| Crystal | Symmetry | Theory | Result |
|---|---|---|---|
| Sr$_{3}$Sc$_{2}$HfAs$_{6}$ | C2/m | r²SCAN+rVV10 | average atomic basin volume of strontium from Bader analysis 19.1 Å3; average atomic basin volume of scandium from Bader analysis 11.5 Å3; average atomic basin volume of hafnium from Bader analysis 14.6 Å3; average atomic basin volume of arsenic from Bader analysis 33.9 Å3 |
| Lu$_{2}$MnS$_{4}$ | Fd$\bar{3}$m | r²SCAN | average atomic basin volume of lutetium from Bader analysis 13.6 Å3; average atomic basin volume of manganese from Bader analysis 14.9 Å3; average atomic basin volume of sulfur from Bader analysis 29.9 Å3 |
| ZnAl$_{2}$Br$_{8}$ | C2/m | r²SCAN+rVV10 | average atomic basin volume of zinc from Bader analysis 11.6 Å3; average atomic basin volume of aluminum from Bader analysis 5.3 Å3; average atomic basin volume of bromine from Bader analysis 38.3 Å3 |
| Y4FeBi | C2/c | r²SCAN | average atomic basin volume of yttrium from Bader analysis 23.1 Å3; average atomic basin volume of iron from Bader analysis 31.0 Å3; average atomic basin volume of bismuth from Bader analysis 46.5 Å3 |
| MgCdIn$_{4}$Se$_{8}$ | R3m | r²SCAN+rVV10 | average atomic basin volume of magnesium from Bader analysis 6.0 Å3; average atomic basin volume of cadmium from Bader analysis 22.2 Å3; average atomic basin volume of indium from Bader analysis 18.0 Å3; average atomic basin volume of selenium from Bader analysis 32.8 Å3 |
| CsHgBeF$_{6}$ | C2 | r²SCAN | average atomic basin volume of cesium from Bader analysis 37.2 Å3; average atomic basin volume of mercury from Bader analysis 16.5 Å3; average atomic basin volume of beryllium from Bader analysis 1.3 Å3; average atomic basin volume of fluorine from Bader analysis 16.2 Å3 |
| SrCaZn4 | Imm2 | r²SCAN | average atomic basin volume of strontium from Bader analysis 19.7 Å3; average atomic basin volume of calcium from Bader analysis 15.3 Å3; average atomic basin volume of zinc from Bader analysis 24.3 Å3 |
| La$_{12}$AgIn$_{3}$ | P4/mmm | r²SCAN | average atomic basin volume of lanthanum from Bader analysis 30.0 Å3; average atomic basin volume of silver from Bader analysis 35.1 Å3; average atomic basin volume of indium from Bader analysis 40.8 Å3 |
| Ba2CrO4 | P21/c | r²SCAN+U | average atomic basin volume of barium from Bader analysis 23.9 Å3; average atomic basin volume of chromium from Bader analysis 8.2 Å3; average atomic basin volume of oxygen from Bader analysis 15.8 Å3 |
| Ti$_{3}$PN | Cmcm | r²SCAN | average atomic basin volume of titanium from Bader analysis 10.3 Å3; average atomic basin volume of phosphorus from Bader analysis 20.5 Å3; average atomic basin volume of nitrogen from Bader analysis 11.5 Å3 |
| Zn$_{11}$Ga$_{17}$Al | Cm | r²SCAN | average atomic basin volume of zinc from Bader analysis 15.4 Å3; average atomic basin volume of gallium from Bader analysis 17.9 Å3; average atomic basin volume of aluminum from Bader analysis 12.2 Å3 |
| CuFeRhO$_{4}$ | P4$_{1}$22 | r²SCAN+U | average atomic basin volume of copper from Bader analysis 11.1 Å3; average atomic basin volume of iron from Bader analysis 7.5 Å3; average atomic basin volume of rhodium from Bader analysis 11.4 Å3; average atomic basin volume of oxygen from Bader analysis 11.2 Å3 |
| Tl$_{2}$Ba$_{2}$CaCu$_{2}$O$_{8}$ | I4/mmm | r²SCAN+U | average atomic basin volume of thallium from Bader analysis 20.2 Å3; average atomic basin volume of barium from Bader analysis 24.3 Å3; average atomic basin volume of calcium from Bader analysis 11.2 Å3; average atomic basin volume of copper from Bader analysis 10.6 Å3; average atomic basin volume of oxygen from Bader analysis 13.7 Å3 |
| SrPdZn | P6$_{3}$/mmc | r²SCAN | average atomic basin volume of strontium from Bader analysis 19.9 Å3; average atomic basin volume of palladium from Bader analysis 30.4 Å3; average atomic basin volume of zinc from Bader analysis 21.5 Å3 |
| SrMgRh4 | F-43m | r²SCAN | average atomic basin volume of strontium from Bader analysis 15.8 Å3; average atomic basin volume of magnesium from Bader analysis 6.7 Å3; average atomic basin volume of rhodium from Bader analysis 20.6 Å3 |
| Ba3PbBr4F4 | P4mm | r²SCAN+rVV10 | average atomic basin volume of barium from Bader analysis 24.1 Å3; average atomic basin volume of lead from Bader analysis 22.3 Å3; average atomic basin volume of bromine from Bader analysis 34.9 Å3; average atomic basin volume of fluorine from Bader analysis 13.9 Å3 |
| Sr$_{2}$Ag$_{3}$AuSb$_{4}$ | P$\bar{4}$m2 | r²SCAN+rVV10 | average atomic basin volume of strontium from Bader analysis 20.8 Å3; average atomic basin volume of silver from Bader analysis 22.8 Å3; average atomic basin volume of gold from Bader analysis 25.9 Å3; average atomic basin volume of antimony from Bader analysis 30.0 Å3 |
| Rb$_{3}$LiPb$_{4}$ | Cmcm | r²SCAN | average atomic basin volume of rubidium from Bader analysis 33.7 Å3; average atomic basin volume of lithium from Bader analysis 4.6 Å3; average atomic basin volume of lead from Bader analysis 52.8 Å3 |
| MgMn$_{3}$TiO$_{8}$ | Cm | r²SCAN+U | average atomic basin volume of magnesium from Bader analysis 5.4 Å3; average atomic basin volume of manganese from Bader analysis 7.6 Å3; average atomic basin volume of titanium from Bader analysis 6.8 Å3; average atomic basin volume of oxygen from Bader analysis 14.0 Å3 |
| Rb$_{2}$TlAlAs$_{2}$ | Ibam | r²SCAN+rVV10 | average atomic basin volume of rubidium from Bader analysis 30.8 Å3; average atomic basin volume of thallium from Bader analysis 30.4 Å3; average atomic basin volume of aluminum from Bader analysis 8.4 Å3; average atomic basin volume of arsenic from Bader analysis 42.8 Å3 |
| C$_{6}$H$_{14}$N$_{4}$O$_{6}$ | P2$_{1}$/c | r²SCAN+rVV10 | average atomic basin volume of carbon from Bader analysis 5.6 Å3; average atomic basin volume of hydrogen from Bader analysis 4.0 Å3; average atomic basin volume of oxygen from Bader analysis 15.5 Å3; average atomic basin volume of nitrogen from Bader analysis 15.4 Å3 |
| Cs$_{2}$TaSI$_{5}$ | I4mm | r²SCAN+rVV10 | average atomic basin volume of cesium from Bader analysis 38.9 Å3; average atomic basin volume of tantalum from Bader analysis 14.0 Å3; average atomic basin volume of sulfur from Bader analysis 37.2 Å3; average atomic basin volume of iodine from Bader analysis 46.8 Å3 |
| La$_{2}$CoPdN | P4/mmm | r²SCAN | average atomic basin volume of lanthanum from Bader analysis 21.4 Å3; average atomic basin volume of cobalt from Bader analysis 16.6 Å3; average atomic basin volume of palladium from Bader analysis 27.8 Å3; average atomic basin volume of nitrogen from Bader analysis 12.1 Å3 |
| Mg$_{3}$Rh$_{13}$ | Amm2 | r²SCAN | average atomic basin volume of magnesium from Bader analysis 5.2 Å3; average atomic basin volume of rhodium from Bader analysis 16.2 Å3 |
| Ca$_{2}$YS$_{3}$ | Immm | r²SCAN | average atomic basin volume of calcium from Bader analysis 13.1 Å3; average atomic basin volume of yttrium from Bader analysis 15.4 Å3; average atomic basin volume of sulfur from Bader analysis 30.4 Å3 |
| Fr$_{2}$UO$_{2}$S$_{2}$ | C2/m | r²SCAN+rVV10 | average atomic basin volume of francium from Bader analysis 40.3 Å3; average atomic basin volume of uranium from Bader analysis 16.6 Å3; average atomic basin volume of oxygen from Bader analysis 16.5 Å3; average atomic basin volume of sulfur from Bader analysis 33.4 Å3 |
| Mg$_{2}$Au$_{4}$ZnGe | R$\bar{3}$m | r²SCAN | average atomic basin volume of magnesium from Bader analysis 5.6 Å3; average atomic basin volume of gold from Bader analysis 24.1 Å3; average atomic basin volume of zinc from Bader analysis 12.2 Å3; average atomic basin volume of germanium from Bader analysis 17.2 Å3 |
| K$_{2}$Ti(IO$_{3}$)$_{6}$ | R$\bar{3}$ | r²SCAN | average atomic basin volume of potassium from Bader analysis 19.8 Å3; average atomic basin volume of titanium from Bader analysis 6.9 Å3; average atomic basin volume of iodine from Bader analysis 16.3 Å3; average atomic basin volume of oxygen from Bader analysis 15.3 Å3 |
| Ag$_{2}$MnGeS$_{4}$ | I$\bar{4}$2m | r²SCAN | average atomic basin volume of silver from Bader analysis 22.0 Å3; average atomic basin volume of manganese from Bader analysis 14.5 Å3; average atomic basin volume of germanium from Bader analysis 13.2 Å3; average atomic basin volume of sulfur from Bader analysis 26.3 Å3 |
| Y$_{2}$Ta$_{4}$Al$_{3}$N$_{3}$ | C2/c | r²SCAN | average atomic basin volume of yttrium from Bader analysis 14.6 Å3; average atomic basin volume of tantalum from Bader analysis 16.4 Å3; average atomic basin volume of aluminum from Bader analysis 18.7 Å3; average atomic basin volume of nitrogen from Bader analysis 11.1 Å3 |
| Ca$_{5}$Ge$_{3}$H | I4/mcm | r²SCAN | average atomic basin volume of calcium from Bader analysis 15.4 Å3; average atomic basin volume of germanium from Bader analysis 41.8 Å3; average atomic basin volume of hydrogen from Bader analysis 13.0 Å3 |
| La$_{5}$Sb$_{4}$Te | Immm | r²SCAN+rVV10 | average atomic basin volume of lanthanum from Bader analysis 24.5 Å3; average atomic basin volume of antimony from Bader analysis 44.9 Å3; average atomic basin volume of tellurium from Bader analysis 43.8 Å3 |